Calculated properties

1. SrGdBi (space group I4/mmm): PBEsol, harmonic, at constant volume constant-volume heat capacity at 298 K (PBEsol, harmonic approximation) 73.8 J/(mol K)
2. Ba2CrN3 (space group Cmce): DFT (r2SCAN) energy above the convex hull 44 meV/atom, cohesive energy E_c 4.66 eV/atom, density of states at the Fermi level 0.14 per eV per atom, unrenormalised electronic heat capacity coefficient 1.92 mJ/(mol K²), crystallographic density D_x 5.68 g/cc
3. cobalt metal (Co) (space group P6/mmm), (10-10) facet, film thickness 11.2 Å: PBEsol+DMFT Sommerfeld coefficient γ 25.15 mJ/(mol K²)
4. CaZnOS (space group Pnma): DFT (r2SCAN) S_vib(50 K) 7.2 J/(mol K), S_vib(100 K) 28.0 J/(mol K), S_vib(200 K) 69.6 J/(mol K), S_vib(298 K) 102.0 J/(mol K), S_vib(600 K) 166.4 J/(mol K), S_vib(1000 K) 216.0 J/(mol K)
5. LaIr2GaSn (space group P4/nmm): DFT (r2SCAN) energy above the convex hull 44 meV/atom, cohesive energy E_c 5.57 eV/atom, density of states at the Fermi level 0.67 per eV per atom, unrenormalised electronic heat capacity coefficient 7.90 mJ/(mol K²), crystallographic density D_x 11.53 g/cc, DFT+SOC formation energy -0.703 eV/atom
6. Sc3AuN (space group Imma): DFT (r2SCAN) energy above the convex hull 0.0 meV/atom, cohesive energy E_c 5.39 eV/atom, density of states at the Fermi level 0.73 per eV per atom, unrenormalised electronic heat capacity coefficient 8.55 mJ/(mol K²), crystallographic density D_x 6.82 g/cc, DFT+SOC formation energy -1.357 eV/atom
7. Ba4Ta6O19 (space group I23): r²SCAN, quasi-harmonic to first order, at constant pressure, with the electrons' part, if any heat capacity at constant pressure at 300 K (r2SCAN) 574 J/(mol K)
8. a-Hf0.7Zn0.3O1.7: r²SCAN+rVV10 (remark: a learned potential made the glass) phonon entropy S_ph (T = 300 K) 2.56 k_B per atom, vibrational zero-point energy 64.8 meV/atom
9. TaNi4Ir (space group F-43m): DFT (r2SCAN) energy above the convex hull 13 meV/atom, cohesive energy E_c 5.93 eV/atom, density of states at the Fermi level 0.62 per eV per atom, unrenormalised electronic heat capacity coefficient 8.76 mJ/(mol K²), crystallographic density D_x 14.07 g/cc, DFT+SOC formation energy -0.323 eV/atom
10. AgAu2GaTe4 (space group I-42m): r²SCAN+rVV10 energy above the convex hull 101 meV/atom, cohesive energy E_c 3.07 eV/atom, density of states at the Fermi level 0.59 per eV per atom, unrenormalised electronic heat capacity coefficient 11.12 mJ/(mol K²), crystallographic density D_x 7.56 g/cc, DFT+SOC formation energy -0.087 eV/atom
11. Pd2Pt8Cu (space group C2/m): DFT (r2SCAN) energy above the convex hull 83 meV/atom, cohesive energy E_c 5.22 eV/atom, density of states at the Fermi level 1.23 per eV per atom, unrenormalised electronic heat capacity coefficient 32.0 mJ/(mol K²), crystallographic density D_x 17.68 g/cc, DFT+SOC formation energy 0.015 eV/atom
12. titanium disulphide (TiS2) (space group I41/amd): PBEsol+DMFT Sommerfeld coefficient γ 0.462 mJ/(mol K²) [expt.: TiS2 (P-3m1): Sommerfeld coefficient = 0.81 mJ/(mol K²) (powder, low-temperature heat capacity)]
13. PdAu8Sn2 (space group Immm): DFT (r2SCAN) energy above the convex hull 76 meV/atom, cohesive energy E_c 3.50 eV/atom, density of states at the Fermi level 0.34 per eV per atom, unrenormalised electronic heat capacity coefficient 8.8 mJ/(mol K²), crystallographic density D_x 15.21 g/cc, DFT+SOC formation energy -0.041 eV/atom
14. SrCaRhGa (space group R3m): PBEsol+DMFT Sommerfeld coefficient γ 7.148 mJ/(mol K²)
15. Sr4Sb3 (space group I-43d): r²SCAN+rVV10 energy above the convex hull 30 meV/atom, cohesive energy E_c 3.54 eV/atom, density of states at the Fermi level 0.84 per eV per atom, unrenormalised electronic heat capacity coefficient 13.86 mJ/(mol K²), crystallographic density D_x 4.83 g/cc, DFT+SOC formation energy -1.236 eV/atom
16. NbMnRuSi (space group F-43m): DFT (r2SCAN) energy above the convex hull 129 meV/atom, cohesive energy E_c 5.59 eV/atom, density of states at the Fermi level 0.06 per eV per atom, unrenormalised electronic heat capacity coefficient 0.52 mJ/(mol K²), crystallographic density D_x 8.65 g/cc
17. LaPdAl3 (space group I-4m2): DFT (r2SCAN) energy above the convex hull 75 meV/atom, cohesive energy E_c 4.43 eV/atom, density of states at the Fermi level 0.44 per eV per atom, unrenormalised electronic heat capacity coefficient 5.20 mJ/(mol K²), crystallographic density D_x 5.32 g/cc
18. LaScHfPt2 (space group I-4m2): DFT (r2SCAN) energy above the convex hull 52 meV/atom, cohesive energy E_c 6.19 eV/atom, density of states at the Fermi level 0.79 per eV per atom, unrenormalised electronic heat capacity coefficient 9.30 mJ/(mol K²), crystallographic density D_x 10.91 g/cc, DFT+SOC formation energy -1.057 eV/atom
19. Hf5TiIn4 (space group P4/mmm): DFT (r2SCAN) energy above the convex hull 33 meV/atom, cohesive energy E_c 4.82 eV/atom, density of states at the Fermi level 0.77 per eV per atom, unrenormalised electronic heat capacity coefficient 18.0 mJ/(mol K²), crystallographic density D_x 11 g/cc, DFT+SOC formation energy -0.210 eV/atom
20. Ba5Ag5Zn2 (space group C2/m): DFT (r2SCAN) energy above the convex hull 48 meV/atom, cohesive energy E_c 2.51 eV/atom, density of states at the Fermi level 0.71 per eV per atom, unrenormalised electronic heat capacity coefficient 20.2 mJ/(mol K²), crystallographic density D_x 5.76 g/cc
21. Ca2Fe3RuSi2P2 (space group C2): PBEsol+DMFT Sommerfeld coefficient γ 23.40 mJ/(mol K²)
22. V2O3 (space group P-1): r²SCAN+U Cv (T = 50 K) 6.5 J/(mol K), Cv (T = 100 K) 28.5 J/(mol K), Cv (T = 200 K) 70.5 J/(mol K), Cv (T = 298 K) 93.0 J/(mol K), Cv (T = 600 K) 115.0 J/(mol K), Cv (T = 1000 K) 121.0 J/(mol K) [expt.: V2O3 (α-Al2O3 type (trigonal), R-3c): heat capacity = 103.6 J/(mol K) (298 K)]
23. Ni2Ga3: DFT (r2SCAN) relative volume change upon formation from the pure elements -13.6 %, formation energy (E_form) -206.0 kJ/mol, ΔE vs. competing phases -20.0 kJ/mol
24. hafnium silicon selenide (HfSiSe) (space group P4/nmm): PET-OMAD-S (machine-learned potential) softest optical mode frequency at q = 0 (negative if unstable) 91.24 cm⁻¹, average linear thermal expansion coefficient at 300 K 9.578 ×10⁻⁶ K⁻¹, Grüneisen constant γ at 300 K 1.506, constant-pressure heat capacity (Cp) at 300 K 69.57 J/(mol K), entropy at 298.15 K 89.22 J/(mol K)
25. HfTi2Zn9 (space group R-3m): DFT (r2SCAN) energy above the convex hull 33 meV/atom, cohesive energy E_c 2.62 eV/atom, density of states at the Fermi level 0.37 per eV per atom, unrenormalised electronic heat capacity coefficient 10.6 mJ/(mol K²), crystallographic density D_x 8.00 g/cc, DFT+SOC formation energy -0.207 eV/atom
26. Ni2RuPt3 (space group Cmmm): DFT (r2SCAN) energy above the convex hull 56 meV/atom, cohesive energy E_c 5.49 eV/atom, density of states at the Fermi level 1.07 per eV per atom, unrenormalised electronic heat capacity coefficient 15.12 mJ/(mol K²), crystallographic density D_x 16.37 g/cc, DFT+SOC formation energy -0.048 eV/atom
27. Sr2RuGa (space group R3m): r²SCAN+rVV10 energy above the convex hull 59 meV/atom, cohesive energy E_c 3.60 eV/atom, density of states at the Fermi level 0.65 per eV per atom, unrenormalised electronic heat capacity coefficient 6.08 mJ/(mol K²), crystallographic density D_x 4.46 g/cc
28. Y2Rh3Ge (space group P63/mmc): DFT (r2SCAN) energy above the convex hull 27 meV/atom, cohesive energy E_c 5.64 eV/atom, density of states at the Fermi level 0.67 per eV per atom, unrenormalised electronic heat capacity coefficient 9.42 mJ/(mol K²), crystallographic density D_x 8.77 g/cc
29. Ba2Cu2ZrSe5 (space group C2/m): r²SCAN+rVV10 Cv (T = 50 K) 107 J/(mol K), Cv (T = 100 K) 188 J/(mol K), Cv (T = 200 K) 231 J/(mol K), Cv (T = 298 K) 241 J/(mol K), Cv (T = 600 K) 247 J/(mol K), Cv (T = 1000 K) 249 J/(mol K)
30. Fe2Co2Al7 (space group C2/m), (010) facet, film thickness 11.1 Å: PBEsol+DMFT Sommerfeld coefficient γ 52.55 mJ/(mol K²)
31. 3C-barium ruthenium trioxide (BaRuO3): PBEsol+DMFT Sommerfeld coefficient γ 37.375 mJ/(mol K²)
32. amorphous Mo0.52Ta0.26Ti0.22 alloy: DFT (r2SCAN) (remark: a learned potential made the glass; some cells are partly ordered) phonon entropy S_ph (T = 300 K) 4.20 k_B per atom, vibrational zero-point energy 29.7 meV/atom